crystal & space group & system & functional & remark & result \\
\hline
Ag2BeGeS4 & I-4 & sulfur monovacancy (V_S), in the growth that favours it most & r²SCAN with HSE06 band edges & - & energy of formation for net charge +2 with the electron chemical potential at the VBM 0.41 eV; energy of formation for net charge +1 with the electron chemical potential at the VBM 1.31 eV; energy of formation for net charge 0 with the electron chemical potential at the VBM 1.33 eV \\
Ca5Au4In & P4/mmm & - & r²SCAN & - & C11 78.1 GPa; C12 37.1 GPa; C13 40.4 GPa; C33 69.6 GPa; C44 28.5 GPa; C66 25.4 GPa \\
CeRh3 & Pm-3m & neutral rhodium monovacancy (V_Rh), Rh-rich & r²SCAN & - & E_f (unrelaxed) 1.51 eV; total moment difference (final − initial) 0.0 Bohr magnetons \\
La(SH)2Br & P2_1/m & - & r²SCAN & - & electron effective mass 1.60 mₑ \\
BaMgSe2 & Pnma & - & r²SCAN+rVV10 & - & absolute value of the nuclear quadrupole coupling constant of magnesium 4.31 MHz; max. NQR freq. (Mg) 1.19 MHz \\
ScFe2B2 & I4/mmm & - & r²SCAN + spin-orbit coupling & - & Sc orbital moment for magnetization along the c axis 0.002 Bohr magnetons; Fe orbital moment for magnetization along the c axis 0.033 Bohr magnetons \\
Bi2MgMnO6 & R3 & - & r²SCAN+U and HSE06 & - & strongest infrared line wavenumber 332 cm⁻¹; absolute infrared intensity of the most intense band 1884 km/mol; summed IR intensity ΣI_IR 10270 km/mol; wavenumber of the highest-lying longitudinal polar phonon 684 cm⁻¹ \\
amorphous Si0.6Sr0.4O1.6 on GaN & - & - & r²SCAN with hybrid band edges & a learned potential made the glass; this method failed a lab check: barrier for electrons & conduction band discontinuity (Si0.6Sr0.4O1.6 relative to GaN) 2.651 eV \\
trigonal Ta2C(0001) grown on rhombohedral RbHoO2(0001) & - & - & r²SCAN+rVV10 & this method failed a lab check: work of separation & work of separation per unit area 0.49 J m-2 \\
monoclinic Al2O3(100) grown on tetragonal TiAl(001) & - & - & r²SCAN+rVV10 & this method missed its lab check & film k-value (static, out-of-plane) 8.10 \\
CaAsS3 & P2_1/c & - & r²SCAN & - & εs 12.2 \\
La2ZrScGe2 & Immm & at 2 GPa & r²SCAN & - & lowest zone-center optical phonon frequency (negative if imaginary) 71.81 cm⁻¹ \\
Ba2Zn2GeSn & P-6m2 & - & SevenNet-l3i5 (machine-learned potential) & - & C44 14.96 GPa; VRH Poisson's ratio 0.305; polycrystalline longitudinal elastic wave velocity vl 3.251 km s⁻¹; transverse wave speed cT in a polycrystalline solid 1.723 km s⁻¹; Debye temperature from elastic wave velocities 183.4 K \\
ZrMoGe & Pnma & - & r²SCAN & - & pressure coefficient dω/dp of the highest optical phonon 2.9 cm-1/GPa; Grüneisen parameter of the highest-frequency mode 1.74; γ_min for phonon modes with ω ≥ 50 cm-1 1.1; K 178 GPa \\
Hf5Ru6Sb & Immm & - & r²SCAN & - & interband part of Im ε(ω) at a photon energy of 3 eV 19; interband part of Im ε(ω) at a photon energy of 5 eV 15 \\
Zn3MnFe8O16 & P-4m2 & double counting: following, bands: pbesol, kelvin: 600 & PBEsol+DMFT at 600 K with no U on the anions & - & percentage of magnetic-ion-derived states at the poorer edge of the DMFT gap Eg, reported as 0 if Eg is zero or set by a wide band 0.00 % \\
LiNb2O5 & Cmcm & - & r²SCAN & - & bulk modulus K 133 GPa \\
PdInO2 & R-3m & - & LDA & - & DOS near EF (about ±0.2 eV) 0.210 states/eV per atom; mean Fermi speed 4.800 10⁵ m/s \\
SbAs3Se6 & P2_1/m & substitutional tin impurity at the arsenic site (Sn_As), site 2e at 0.91 0.25 0.15 & r²SCAN+rVV10 with HSE06 band edges & - & number of unpaired electrons (q = 0) 1; number of unpaired electrons (q = -1) 0.00 \\
LaAgTe2 & P2_1/c & - & r²SCAN+rVV10 & - & distance to the convex hull 6 meV/atom; cohesion energy 4.33 eV/atom; calculated density 7.01 g/cc; formation energy E_f calculated with spin–orbit coupling (SOC) -1.218 eV/atom \\
SrMgGa2Al2 & P-3m1 & - & r²SCAN & - & interband part of Im ε(ω) at a photon energy of 0.5 eV 56; interband part of Im ε(ω) at a photon energy of 0.75 eV 24; interband part of Im ε(ω) at a photon energy of 1 eV 18; interband part of Im ε(ω) at a photon energy of 1.25 eV 17; interband part of Im ε(ω) at a photon energy of 1.5 eV 21; interband part of Im ε(ω) at a photon energy of 2 eV 23 \\
BP & P63/mmc & +0.75% biaxial strain in the (0001) plane & rev-vdW-DF2 & - & harmonic average of the effective mass of holes over crystal directions 0.343 mₑ; strain energy Es 2.738 meV/atom; avg. in-plane stress (+ = tension) 3.423 GPa \\
La2RhZn3Ga4 & P-4m2 & - & r²SCAN & - & shortest Rh–Ga distance 2.51 Å; shortest Zn–Ga distance 2.51 Å; shortest La–Zn distance 3.29 Å \\
La2Ir & Pnma & - & r²SCAN & - & abs. cross section per particle volume (small sphere in water, 400–700 nm) 14 μm²/μm³; abs. cross section per particle volume (small sphere in water, 700–1350 nm) 6.7 μm²/μm³ \\